First-principles data

SrCo₃Ga₂ (P6/mmm)
functional: PBEsol+DMFT
Sommerfeld coefficient γ: 71.10 mJ/(mol K²)

NdCo5P3 (Pnma)
functional: r2SCAN meta-GGA
E_above_hull: 0.0 meV per atom
DOS at the Fermi level: 0.25 per eV per atom
Sommerfeld parameter γ from the bare DOS at E_F: 5.22 mJ/(mol K²)
mass per unit volume: 7.87 g/cc
net magnetic moment excluding 4f moments: 0.00 μB per formula unit

MnInAlTe4 (I-4)
functional: r2SCAN+rVV10
C_V,m at 50 K: 78.4 J/(mol K)
C_V,m at 100 K: 126.0 J/(mol K)
C_V,m at 200 K: 157.5 J/(mol K)
C_V,m at 298 K: 166.6 J/(mol K)
C_V,m at 600 K: 172.2 J/(mol K)
C_V,m at 1000 K: 173.6 J/(mol K)

FeRuIr₂ (P4/mmm)
functional: r2SCAN meta-GGA
E_above_hull: 47 meV per atom
cohesive energy: 6.38 eV/atom
DOS at the Fermi level: 0.69 per eV per atom
Sommerfeld parameter γ from the bare DOS at E_F: 6.48 mJ/(mol K²)
mass per unit volume: 16.6 g/cc
formation enthalpy with spin-orbit coupling: -0.083 eV/atom